Calculated properties

LaRh2Zn2B (P4/mmm) was studied in r²SCAN, where its B quadrupolar coupling magnitude equals 1.49 MHz and its maximum boron nuclear quadrupole resonance (NQR) frequency equals 0.744 MHz.
Within r²SCAN, Sc3RhInGa2Ge2 (Amm2) is found to have a Ge quadrupolar coupling magnitude of 38.4 MHz and a maximum germanium nuclear quadrupole resonance (NQR) frequency of 6.39 MHz.
Within r²SCAN, ordered Hf0.5Zr0.5B2 (No. 191) is found to have a Zr quadrupolar coupling magnitude of 17.6 MHz, a maximum zirconium nuclear quadrupole resonance (NQR) frequency of 5.27 MHz, a B-site Vzz of 0.08 ×10²¹ V/m², an EFG asymmetry parameter η at the B site of 0.00, a B quadrupolar coupling magnitude of 0.075 MHz and a maximum boron nuclear quadrupole resonance (NQR) frequency of 0.037 MHz.
KCdAsBr6 (No. 149) was studied in r²SCAN+rVV10, where its Br quadrupolar coupling magnitude equals 186 MHz and its maximum bromine nuclear quadrupole resonance (NQR) frequency equals 105 MHz.
MgMnGa4Se8 (magnesium manganese gallium selenide) (No. 81) was studied in r²SCAN+rVV10, where its Mn quadrupolar coupling magnitude equals 10.9 MHz and its maximum manganese nuclear quadrupole resonance (NQR) frequency equals 3.28 MHz.
Within r²SCAN+rVV10, CuSbTe3 (No. 11) is found to have a Sb quadrupolar coupling magnitude of 153 MHz and a maximum antimony nuclear quadrupole resonance (NQR) frequency of 43.9 MHz.
Within r²SCAN, rhombohedral β-CuSCN is found to have a S quadrupolar coupling magnitude of 36.0 MHz and a maximum sulfur nuclear quadrupole resonance (NQR) frequency of 18.0 MHz.
C4H5N3BrCl (P-1) was studied in r²SCAN+rVV10, where its Cl quadrupolar coupling magnitude equals 4.92 MHz and its maximum chlorine nuclear quadrupole resonance (NQR) frequency equals 2.80 MHz.
Within r²SCAN, Ba2InAlO5 (P63/mmc) is found to have an Al quadrupolar coupling magnitude of 1.52 MHz and a maximum aluminum nuclear quadrupole resonance (NQR) frequency of 0.456 MHz.
Co2GaGe (cobalt gallium germanide) (No. 123) was studied in r²SCAN, where its Ga quadrupolar coupling magnitude equals 5.69 MHz, its maximum gallium nuclear quadrupole resonance (NQR) frequency equals 2.85 MHz, its Ge-site Vzz equals -1.44 ×10²¹ V/m², its EFG asymmetry parameter η at the Ge site equals 0.00, its Ge quadrupolar coupling magnitude equals 6.82 MHz and its maximum germanium nuclear quadrupole resonance (NQR) frequency equals 1.14 MHz.
Within r²SCAN, Zr4NiAg (P4/mcc) is found to have a Ni quadrupolar coupling magnitude of 6.83 MHz, a maximum nickel nuclear quadrupole resonance (NQR) frequency of 3.41 MHz, an Ag-site Vzz of -2.66 ×10²¹ V/m² and an EFG asymmetry parameter η at the Ag site of 0.00.
Within r²SCAN+U+rVV10, KCuCrCl6 (potassium copper chromium chloride) (No. 5) is found to have a Cu quadrupolar coupling magnitude of 99.3 MHz, a maximum copper nuclear quadrupole resonance (NQR) frequency of 49.6 MHz, a Cr-site Vzz of 1.66 ×10²¹ V/m², an EFG asymmetry parameter η at the Cr site of 0.02, a Cr quadrupolar coupling magnitude of 6.03 MHz and a maximum chromium nuclear quadrupole resonance (NQR) frequency of 3.02 MHz.
Within r²SCAN, intermetallic TiTa4Nb (No. 164) is found to have a Nb quadrupolar coupling magnitude of 3.73 MHz and a maximum niobium nuclear quadrupole resonance (NQR) frequency of 0.622 MHz.
Within r²SCAN+rVV10, Ba2Pd6BiSb (C2/m) is found to have a Bi quadrupolar coupling magnitude of 280 MHz, a maximum bismuth nuclear quadrupole resonance (NQR) frequency of 45.8 MHz, a Sb-site Vzz of 11.8 ×10²¹ V/m², an EFG asymmetry parameter η at the Sb site of 0.09, a Sb quadrupolar coupling magnitude of 155 MHz and a maximum antimony nuclear quadrupole resonance (NQR) frequency of 46.5 MHz.
A-site-ordered perovskite CeCu3Cr4O12 was studied in r²SCAN+U, where its Cr quadrupolar coupling magnitude equals 8.70 MHz, its maximum chromium nuclear quadrupole resonance (NQR) frequency equals 4.36 MHz, its O-site Vzz equals -7.60 ×10²¹ V/m², its EFG asymmetry parameter η at the O site equals 0.82, its O quadrupolar coupling magnitude equals 4.71 MHz and its maximum oxygen nuclear quadrupole resonance (NQR) frequency equals 1.28 MHz.
TaSb2 (tantalum antimonide) (No. 140) was studied in r²SCAN, where its Sb quadrupolar coupling magnitude equals 148 MHz and its maximum antimony nuclear quadrupole resonance (NQR) frequency equals 39.9 MHz.
Within r²SCAN+U+rVV10, KBiMn2Cl8 (potassium bismuth manganese chloride) (No. 2) is found to have a Bi quadrupolar coupling magnitude of 43.1 MHz, a maximum bismuth nuclear quadrupole resonance (NQR) frequency of 7.00 MHz, a Mn-site Vzz of 2.53 ×10²¹ V/m², an EFG asymmetry parameter η at the Mn site of 0.80, a Mn quadrupolar coupling magnitude of 20.2 MHz and a maximum manganese nuclear quadrupole resonance (NQR) frequency of 5.51 MHz.
CaLaIrGe2 (calcium lanthanum iridium germanide) (No. 12) was studied in r²SCAN, where its La quadrupolar coupling magnitude equals 12.9 MHz and its maximum lanthanum nuclear quadrupole resonance (NQR) frequency equals 2.67 MHz.
ordered Hf2Ga0.5Al0.5 (No. 124) was studied in r²SCAN, where its Ga quadrupolar coupling magnitude equals 32.1 MHz, its maximum gallium nuclear quadrupole resonance (NQR) frequency equals 16.0 MHz, its Al-site Vzz equals 1.43 ×10²¹ V/m², its EFG asymmetry parameter η at the Al site equals 0.00, its Al quadrupolar coupling magnitude equals 5.05 MHz and its maximum aluminum nuclear quadrupole resonance (NQR) frequency equals 1.52 MHz.
Within r²SCAN+rVV10, Cu2MgGeTe4 (No. 121) is found to have a Mg quadrupolar coupling magnitude of 1.71 MHz, a maximum magnesium nuclear quadrupole resonance (NQR) frequency of 0.512 MHz, a Ge-site Vzz of 0.118 ×10²¹ V/m², an EFG asymmetry parameter η at the Ge site of 0.00, a Ge quadrupolar coupling magnitude of 0.560 MHz and a maximum germanium nuclear quadrupole resonance (NQR) frequency of 0.093 MHz.
LaTiF7 (lanthanum titanium fluoride) (No. 14) was studied in r²SCAN, where its Ti quadrupolar coupling magnitude equals 2.74 MHz and its maximum titanium nuclear quadrupole resonance (NQR) frequency equals 0.571 MHz.
Within r²SCAN, Hf4NbC5 (hafnium niobium carbide) (No. 87) is found to have a Nb quadrupolar coupling magnitude of 22.5 MHz and a maximum niobium nuclear quadrupole resonance (NQR) frequency of 3.75 MHz.
intermetallic LaIrAl (No. 62) was studied in r²SCAN, where its Al quadrupolar coupling magnitude equals 3.01 MHz and its maximum aluminum nuclear quadrupole resonance (NQR) frequency equals 0.880 MHz.
Within r²SCAN+rVV10, K2U2TiSe6 (potassium uranium titanium selenide) (No. 12) is found to have a Ti quadrupolar coupling magnitude of 7.70 MHz and a maximum titanium nuclear quadrupole resonance (NQR) frequency of 1.65 MHz.